First-principles data

With GGA-PBEsol, we obtain for Ge_Ga in GaNiTa (P31m, no. 157) (substitution level 1/9) a near-Fermi-level density of states (DOS, window half-width ≈ 0.4 eV) of 0.615 states/eV per atom.

Calculations on Ga3PdCa2 (Fmmm, no. 69) with vdW-DF-C09 yield a near-Fermi-level density of states (DOS, window half-width ≈ 0.4 eV) of 0.504 states/eV per atom.